{"formula": "Hf2GeP", "sg": "P63/mmc", "xc": "r2SCAN meta-GGA", "CIELAB lightness": 77, "color coordinate a*": -4, "CIELAB yellow-blue coordinate b*": 1, "C* (CIELAB color)": 4}
{"formula": "rubidium palladium sulfide (Rb2PdS2)", "sg": "Immm", "xc": "r2SCAN meta-GGA", "static relative permittivity": 8}
{"formula": "Zr6SnSb", "sg": "Amm2", "xc": "r2SCAN meta-GGA", "real permittivity ε′ at 633 nm": 1.1, "ε_2 at 633 nm": 23}
{"formula": "iron palladium phosphide (Fe3PdP4)", "sg": "Pm", "xc": "r2SCAN meta-GGA", "net magnetic moment μ [μB/atom]": 0.1}
{"formula": "3R-MoS2", "sg": "R3m", "xc": "r²SCAN+rVV10", "S11 + S12 at 0 K [1/TPa]": 3.51, "s13(0 K) [1/TPa]": -1.04, "s33(0 K) [1/TPa]": 24.2}
{"formula": "lutetium indium titanium oxide (Lu6In5TiO18)", "sg": "Cm", "xc": "r²SCANh", "ρ_calc [g/cm³]": 8.14, "signed distance to the hull of all other phases (positive above) [meV/atom]": 66}
{"formula": "periclase (MgO)", "case": "Ga_Mg–Li_Mg", "xc": "PBE0", "binding energy (positive means attraction) for (Ga_Mg-Li_Mg) (q = +1) formed from Ga_Mg (q = +1) + Li_Mg (q = 0) [eV]": 0.13, "binding energy (positive means attraction) for (Ga_Mg-Li_Mg) (q = 0) formed from Ga_Mg (q = +1) + Li_Mg (q = -1) [eV]": 0.47, "binding energy (positive means attraction) for (Ga_Mg-Li_Mg) (q = -2) formed from Ga_Mg (q = -1) + Li_Mg (q = -1) [eV]": -0.37}
{"formula": "francium magnesium phosphide (FrMgP)", "sg": "P4/nmm", "xc": "r²SCAN+rVV10 shifted to the HSE06 gap", "calculated excess of the optical onset over the energy gap [eV]": 0.06, "direct optical absorption onset E_onset at 10 μm⁻¹ [eV]": 2.72, "589 nm absorption coefficient due to k-conserving transitions [per μm]": 2.1, "maximum theoretical PV efficiency for a 0.5-micrometer-thick absorber (direct absorption only) [%]": 22.4}
{"formula": "LiBr(100) on top of CsBr(100)", "xc": "r²SCAN+rVV10 with HSE06 band edges", "valence band offset of LiBr with respect to CsBr [eV]": -2.72, "conduction band offset of LiBr with respect to CsBr [eV]": -2.15}
{"formula": "barium scandium fluoride (BaSc2F8)", "sg": "C2/m", "xc": "r²SCAN+SOC", "spin splitting of the valence band [meV]": 0.00, "linear-in-k valence-band spin-splitting parameter [eV Å]": 0.00, "magnitude of the conduction-band spin splitting [meV]": 0.00, "spin-splitting coefficient α_CB [eV Å]": 0.00}
{"formula": "Pt2Si/Si(100) Schottky junction, with Bi segregated at the interface", "xc": "r2SCAN meta-GGA", "energy per unit interface area [J/m2]": 0.77}
{"formula": "Sr2FeTiO6", "sg": "Fm-3m", "xc": "r²SCAN+U", "interband ε_2 at 3 eV": 1.7, "interband ε_2 at 5 eV": 4.9}
{"formula": "Ti3W2C4N", "sg": "R-3m", "case": "(01-12) surface", "xc": "r2SCAN meta-GGA", "remark": "on (01−12), next to C and W", "DFT-r2SCAN reaction barrier for N2 dissociation from the adsorbed molecular precursor [eV]": 1.62, "dissociative adsorption barrier of gas-phase N2 (r2SCAN) [eV]": 0.42, "adsorption energy ΔE_ads of N2 dissociated into neighboring fragments, calculated with r2SCAN [eV]": -1.72, "r2SCAN transition-state energy for N2 dissociation [eV]": 0.42}
{"formula": "Rb2Mg3S4", "sg": "Ibam", "xc": "r²SCAN+rVV10", "cell volume per atom [Å^3/atom]": 26}
{"formula": "ordered AgInTe1.5S0.5(001) surface", "sg": "C2", "case": "a half layer of Te termination above Ag", "xc": "r²SCAN+rVV10", "specific surface energy [J/m2]": 0.5}
{"formula": "LaRuSn2 intermetallic", "sg": "Cmcm", "xc": "r2SCAN meta-GGA", "DOS(E_F) [per eV per atom]": 0.75}
{"formula": "Ag6Mo10O33", "sg": "P-1", "case": "Sr on Ag's site, site 2i at 0.16 0.48 0.21", "xc": "r²SCAN with HSE06 band edges", "remark": "further charges may be stable", "zero-phonon line (ZPL) for hole capture at q = 0 [eV]": 2.42, "lattice relaxation energy for hole capture by the 0 charge state [eV]": 0.55, "average phonon energy for hole capture in charge state 0 [meV]": 81, "classical hole capture barrier from the configuration coordinate diagram (initial charge 0) [eV]": 1.56, "PL peak position for radiative hole capture by the 0 charge state [eV]": 1.86, "300 K emission peak width (FWHM) for capture of a VBM hole by the 0 charge state [eV]": 0.52}
{"formula": "MoGe4P4", "sg": "P-1", "xc": "r²SCAN+rVV10", "heat of formation [eV/atom]": -0.1}
{"formula": "hcp Cd", "sg": "P63/mmc", "case": "at 1.5 GPa", "xc": "PET-OMat-S (machine-learned potential)", "remark": "doubtful: it relaxed to a cell whose proportions differ from the given one's by over 8%", "frequency of the lowest Γ-point optical mode (negative values denote imaginary frequencies) [1/cm]": 38.67}
{"formula": "Lu2CdS4 thiospinel(111) surface", "case": "a half layer of Lu termination above Cd", "xc": "r2SCAN meta-GGA", "filled surface-state position with respect to the VB maximum [eV]": 0.14, "isotropic surface stress f (tensile positive) [N/m]": -0.4}
{"formula": "Sr3Au6Ge2Si", "sg": "P-3m1", "xc": "HSE06 hybrid DFT", "calculated energy gap [eV]": 0.0}
{"formula": "ordered InP0.5As0.5", "sg": "Pm", "xc": "GFN1-xTB (tight binding)", "Hill-averaged shear modulus G_H [GPa]": 18.35, "VRH-averaged elastic modulus E [GPa]": 49.98, "Poisson's ratio (Voigt–Reuss–Hill average)": 0.362, "calculated Vickers hardness (empirical relation) [GPa]": 2.771, "longitudinal sound speed in the polycrystalline material [km/s]": 4.073, "transverse wave speed c_T in a polycrystalline solid [km/s]": 1.896}
{"formula": "potassium tantalum oxide (KTaO2)", "sg": "P6_3/mmc", "xc": "r2SCAN meta-GGA", "remark": "without LO-TO splitting", "highest-frequency Γ mode without LO–TO splitting [1/cm]": 653}
{"formula": "Ti2VMo", "sg": "Fm-3m", "xc": "r2SCAN meta-GGA", "reflection dip wavelength λ_dip [nm]": 470, "dip reflectance [%]": 51}
{"formula": "barium magnesium sulfide (Ba2MgS3)", "sg": "Pnma", "xc": "r²SCAN+rVV10 and r²SCAN", "electron polaron coupling constant α": 1.87, "electron polaron stabilization energy [meV]": 63, "electron effective mass including polaronic renormalisation [m_0]": 0.70, "hole Fröhlich parameter α_h": 2.91, "binding energy of the hole polaron [meV]": 100, "polaron effective mass m_p* (holes) [m_0]": 2.5}
{"formula": "ZrIrIn intermetallic", "sg": "P-62m", "xc": "r2SCAN meta-GGA", "heat of formation [eV/atom]": -0.7}
{"formula": "Bi2Cu5B4O14", "sg": "P-1", "xc": "r²SCAN+U", "heat of formation [eV/atom]": -1.7}
{"formula": "NbFeRuPt", "sg": "Pmmm", "case": "99Ru Mössbauer spectrum", "xc": "r2SCAN meta-GGA", "δ(Ru) relative to metallic Ru [mm/s]": -0.14, "electric quadrupole interaction parameter eQV_zz for ruthenium [mm/s]": -0.38, "electric field gradient V_zz at Ru [×10²¹ V/m²]": -4.87, "EFG asymmetry parameter η at the Ru site": 0.81}
{"formula": "ordered Hf0.5Zr0.5S1.25Te0.75", "sg": "Pm", "case": "two-dimensional crystal, 1-layer-thick film", "xc": "rVV10", "cleavage energy E_cl [J/m2]": 0.4}
{"formula": "Ba(OH)2·H2O", "sg": "Pmc2_1", "case": "p-type transport", "xc": "HSE06+SOC", "(PF/τ)_max (300 K) [×10¹⁰ W/(m K² s)]": 24, "(PF/τ)_max (600 K) [×10¹⁰ W/(m K² s)]": 40, "(PF/τ)_max (900 K) [×10¹⁰ W/(m K² s)]": 41}
{"formula": "DyAl3(BO3)4", "sg": "R32", "case": "at 600 K", "xc": "r2SCAN meta-GGA", "lattice thermal conductivity (k_L) [W/m·K]": 5.2, "lattice contribution to thermal conductivity in the isotopically pure limit [W/m·K]": 5.2, "lattice thermal conductivity at a grain size of 100 nm [W/m·K]": 4.6, "thermal diffusivity of the lattice [mm²/s]": 1.4, "constant-volume heat capacity [MJ/(m³ K)]": 3.82, "heat-capacity-weighted anharmonic phonon linewidth as a percentage of frequency": 2.4}
{"formula": "Ca3Pd7In2", "sg": "R-3m", "xc": "r2SCAN meta-GGA", "real permittivity ε′ at 633 nm": -5.9, "ε_2 at 633 nm": 16}